First-principles data

Q: What does r²SCAN give for La₃CsO₅ (Pnma, #62)?
A: The volume of the conventional unit cell (36 atoms) is 765.7 Å³ and the volume per atom is 21.27 Å³.

Task: estimate the PET-OMAD-S (machine-learned potential) result for Ag₂Pt (Cmcm, #63).
Answer: conventional cell volume (12 atoms) 192.1 Å³

Task: estimate the r²SCAN+rVV10 result for NaRbTe (P4/nmm, #129).
Answer: cell volume (6 atoms) 219.7 Å³

Q: What does r²SCAN give for Cu₂Pt₃ (R-3m, #166)?
A: The cell volume (hexagonal axes, Z = 3) is 209.5 Å³.

Task: estimate the r²SCAN+rVV10 result for CaSe4Br6 (P-1).
Answer: volume of the conventional unit cell 328.1 Å³, number of atoms in the cell 11 and volume per atom 29.83 Å³

Q: What does LDA give for GaBi (Pm-3m)?
A: The volume of the conventional unit cell is 47.56 Å³ and the number of atoms in the cell is 2.

Q: What does r²SCAN give for Si₃C₂Ge (Pmn2₁, #31)?
A: The cell volume V is 153.9 Å³ and the number of atoms in the cell is 12.

Task: estimate the HISS+SOC result for cubic Al₃Zr.
Answer: unit cell volume 67.77 Å³ and number of formula units Z 1

Task: estimate the PW91 result for WSnO₅ (I4mm, #107).
Answer: cell volume V (Z = 2) 270.2 Å³

Q: What does GGA-PBE give for BaIr2 (P6/mmm)?
A: The volume of the unit cell is 78.60 Å³ and the number of formula units Z is 1.

Task: estimate the LDA result for TaVO₄ (Pmn2₁, #31).
Answer: unit cell volume (Z = 2) 126.2 Å³ and volume per atom 10.52 Å³

Task: estimate the GGA-PBEsol result for AgGaY₂ (Fm-3m, #225).
Answer: unit cell volume 363.2 Å³ and number of formula units Z 4

Q: What does MACE-MPA-0 (machine-learned potential) give for WLuN₃ (C2/m, #12) (remark: doubtful: it relaxed to a cell whose proportions differ from the given one's by over 8%)?
A: The volume of the conventional unit cell is 283.7 Å³, the number of atoms in the cell is 20 and the volume per atom is 14.18 Å³.

Task: estimate the r²SCAN result for BeLu₂O₄ (Pnma, #62).
Answer: cell volume 345.2 Å³ and number of formula units Z 4

Q: What does r²SCAN+D3(BJ) give for ZrS₂ (R-3m, #166)?
A: The volume of the conventional unit cell (hexagonal axes) is 209.4 Å³ and the number of formula units Z is 3.

Q: What does r²SCAN+rVV10 give for LaNa₂Br₄ (Imma, #74)?
A: The unit cell volume (28 atoms) is 903.3 Å³.

Q: What does HSE06+D3(BJ) give for SnVSe₄ (P-1, #2)?
A: The cell volume (6 atoms) is 129.8 Å³.

Q: What does GGA-PBE give for BaSe2 (I4/mmm)?
A: The cell volume V is 220.0 Å³ and the number of formula units Z is 2.

Q: What does HSE give for hexagonal FeGe (P6/mmm)?
A: The volume of the conventional unit cell is 93.67 Å³ and the number of atoms in the cell is 6.

Task: estimate the HSE result for Hg₃Mg₃Se₂S₄ (Cm, #8).
Answer: unit cell volume 611.0 Å³, number of formula units Z 2 and volume per atom 25.46 Å³

Task: estimate the SevenNet-0 (machine-learned potential) result for ZrHf₃N₃ (R3m, #160).
Answer: volume of the conventional unit cell (hexagonal axes, Z = 3) 283.3 Å³

Q: What does LDA give for In₂S₃ (Imm2, #44)?
A: The unit-cell volume is 243.8 Å³ and the number of atoms in the cell is 10.

Q: What does r²SCAN give for Li2BiWO6 (R3)?
A: The cell volume V (hexagonal axes) is 338.1 Å³, the number of atoms in the cell is 30 and the volume per atom is 11.27 Å³.

Task: estimate the r²SCAN+rVV10 result for ZnYCsSe₃ (Cmcm, #63).
Answer: conventional cell volume 710.9 Å³ and number of formula units Z 4

Q: What does MACE-MPA-0 (machine-learned potential) give for Ca3Li3SbPAs (P-6)?
A: The conventional cell volume is 196.9 Å³, the number of formula units Z is 1 and the volume per atom is 21.88 Å³.

Q: What does MACE-MPA-0 (machine-learned potential) give for NiFeSe₄ (P2₁/c, #14)?
A: The volume of the conventional unit cell (Z = 2) is 200.0 Å³.

Task: estimate the HSE06+D3 result for Sb₂Te₃ (P-3m1, #164).
Answer: cell volume (Z = 1) 164.9 Å³

Task: estimate the r²SCAN result for YbB₆ (Pm-3m, #221).
Answer: volume of the conventional unit cell 69.44 Å³ and number of atoms in the cell 7

Q: What does PET-OMAD-S (machine-learned potential) give for Y2ScInN4 (P4mm)?
A: The unit cell volume is 105.2 Å³, the number of atoms in the cell is 8 and the volume per atom is 13.15 Å³.

Q: What does HSE give for ZrSe₂ (P6₃/mmc, #194)?
A: The volume of the unit cell is 658.6 Å³ and the number of formula units Z is 8.

Task: estimate the MACE-MPA-0 (machine-learned potential) result for antifluorite Mg₂Ge.
Answer: conventional cell volume 260.5 Å³, number of formula units Z 4 and volume per atom 21.71 Å³

Q: What does r²SCAN give for Hf2ZrN4 (C2/m)?
A: The conventional cell volume (14 atoms) is 186.3 Å³ and the volume per atom is 13.31 Å³.